{"formula": "monoclinic wolframite-type CuWO4", "sg": "P2/c", "case": "at 600 K", "xc": "DFT (r2SCAN)", "lattice thermal conductivity [W/(m K)]": 3.5, "isotopically pure lattice thermal conductivity [W/(m K)]": 3.5, "lattice thermal conductivity in 100 nm grains [W/(m K)]": 3.0, "lattice thermal diffusivity [mm²/s]": 1.0, "isochoric heat capacity [MJ/(m³ K)]": 3.49, "heat capacity weighted anharmonic linewidth percent of frequency": 4.0}
{"formula": "Ti5Mn4Ru", "sg": "P4/mmm", "xc": "DFT (r2SCAN)", "volume [Å³/atom]": 13.9}
{"formula": "chalcopyrite magnesium germanium arsenide", "case": "neutral Mg vacancy defect (Vac_Mg)", "xc": "r2SCAN with the RPA's correction", "energy of a vacancy of the least electronegative element with the RPA's correction [eV]": 3.64}
{"formula": "Sc3Zr3MnTe2", "sg": "P-62m", "xc": "DFT (r2SCAN)", "states at the Fermi level [per eV per atom]": 0.63}
{"formula": "Hg3(BO3)2 (mercury(II) orthoborate)", "sg": "R-3c", "case": "at 300 K", "xc": "r2SCAN+rVV10", "median free path (heat carriers) [nm]": 19, "median speed (heat carriers) [km/s]": 1.4, "median lifetime (heat carriers) [ps]": 12}
{"formula": "Li2La2O2TeSe", "sg": "P4mm", "xc": "DFT (r2SCAN)", "electron effective mass [m_e]": 0.66}
{"formula": "boron nitride (110) [F-43m] with a zinc telluride (110) [F-43m] overlayer", "xc": "r2SCAN+rVV10", "work of separation [J/m²]": 0.27, "shortest distance across [Å]": 3.11, "interface dipole [eV]": -0.36}
{"formula": "In4As2NP", "sg": "Cm", "case": "at 0.5 GPa", "xc": "PET-MAD-S 1.6 (machine-learned potential)", "lowest optical phonon at the zone centre (negative if imaginary) [cm⁻¹]": 44.01}
{"formula": "Ag4BC", "sg": "P4/mmm", "xc": "DFT-PBEsol", "volume [Å³/atom]": 14.1}
{"formula": "a-Zr–Ti–O (29 at.% Zr, 4.3 at.% Ti and 66.7 at.% O)", "xc": "r2SCAN with HSE06's shift", "remark": "a learned potential made the glass", "calculated Tauc gap [eV]": 4.442, "refractive index at 633 nm": 2.241}
{"formula": "La2Y3N4", "sg": "C2/m", "xc": "DFT (r2SCAN)", "shear modulus [GPa]": 69.1, "Young's modulus [GPa]": 168, "Poisson ratio": 0.22, "density [g/cm³]": 6.17, "hydrostatic bulk modulus [GPa]": 97.9, "universal anisotropy index": 0.17}
{"formula": "W2Rh3Ir3", "sg": "P-6m2", "xc": "DFT (r2SCAN)", "remark": "metallic, and in good metals electrons carry most of the heat", "bulk over shear modulus": 1.95, "longitudinal sound speed [km/s]": 5.67, "transverse sound speed [km/s]": 3.13, "mean sound speed [km/s]": 3.48, "Debye temperature [K]": 428, "minimum lattice thermal conductivity [W/(m K)]": 1.1}
{"formula": "CuBC4N4", "sg": "P-43m", "case": "-4.5% uniaxial strain along [001], other dimensions held", "xc": "r2SCAN+D4", "lowest optical phonon at the zone centre (negative if imaginary) [cm⁻¹]": 10.22, "mean electronic relative permittivity": 3.246, "long-wavelength refractive index (mean over directions)": 1.802, "birefringence (extraordinary less ordinary index)": -0.035}
{"formula": "LiBe2InTe4", "sg": "I-4", "xc": "r2SCAN+rVV10", "magnetic moment [μB/atom]": 0.00}
{"formula": "1T-HfS2", "sg": "P-3m1", "xc": "DFT (r2SCAN)", "band edge's slope at 300 K (valence edge at a fixed lattice) [meV/K]": 0.09, "band edge's zero point shift (valence edge at a fixed lattice) [meV]": 67, "band edge's shift at 300 K (valence edge at a fixed lattice) [meV]": 78}
{"formula": "BaYCuS3", "sg": "Cmcm", "case": "electron transport", "xc": "r2SCAN + spin-orbit coupling", "Seebeck coefficient at 600 K (doping 1e+18 per cm³) [μV/K]": -531, "Seebeck coefficient at 600 K (doping 1e+19 per cm³) [μV/K]": -334, "Seebeck coefficient at 600 K (doping 1e+20 per cm³) [μV/K]": -153, "Seebeck coefficient at 600 K (doping 1e+21 per cm³) [μV/K]": -42}